Simulation summary

Calculations on Sc$_6$SbS$_5$ (C2/m) with r2SCAN yield an energy of formation of -1.89 eV/atom. Calculations on K$_2$Cu$_2$TiSe$_4$ (potassium copper titanium selenide) (C222) with PBEsol yield an energy of formation of -0.95 eV/atom. Calculations on a substitutionally disordered alloy of In$_x$Ga$_{1-x}$Se (x = 0.375) (P6$_3$/mmc) with r²SCAN+rVV10 yield an energy of formation of -0.65 eV/atom. With r2SCAN, we obtain for Hf$_3$WN$_6$ (hafnium tungsten nitride) (R$\bar{3}$) (without spin polarization) an energy of formation of -1.47 eV/atom. Calculations on La$_2$W$_3$O$_{12}$ (lanthanum tungsten oxide) (P$\bar{1}$) with r²SCAN0 yield an energy of formation of -2.79 eV/atom. When La2W3O12 (C2/c) is measured, the formation enthalpy is -4540 kJ/mol. With HSE06, we obtain for CsAsSTe (R3m) an energy of formation of -0.42 eV/atom. Calculations on Ca3Ir4Ge4 (Immm) with r2SCAN yield an energy of formation of -0.70 eV/atom. Calculations on K$_2$YHfS$_4$ (potassium yttrium hafnium sulfide) (P2/m) with r2SCAN yield an energy of formation of -1.91 eV/atom. With BEEF-vdW, we obtain for Y$_3$Co$_7$Ni$_2$ intermetallic (R$\bar{3}$m) (remark: doubtful: it includes the strain energy of another functional's geometry) an energy of formation of -0.19 eV/atom. Calculations on La3Au3Sb4 (I-43d) with r2SCAN yield an energy of formation of -1.09 eV/atom. With r2SCAN, we obtain for La$_2$Ta$_2$C$_3$ (lanthanum tantalum carbide) (C2/m) an energy of formation of -0.43 eV/atom. With r²SCAN+U, we obtain for h-InMnO$_3$ (P6$_3$cm) an energy of formation of -1.98 eV/atom. With PET-MAD-S 1.6 (machine-learned potential), we obtain for Rb$_2$CuBr$_7$ (rubidium copper bromide) (I4/mmm) an energy of formation of -1.07 eV/atom. Calculations on a substitutionally disordered alloy of (Ni$_x$Mg$_{1-x}$)$_2$GeO$_4$ (x = 0.875) (Fd$\bar{3}$m) with r²SCAN+U yield an energy of formation of -1.72 eV/atom. Calculations on Li$_2$YReN$_4$ (lithium yttrium rhenium nitride) (C2) with r2SCAN yield an energy of formation of -0.91 eV/atom. With r2SCAN, we obtain for Mg4In2Ga5 (P2/m) an energy of formation of -0.09 eV/atom.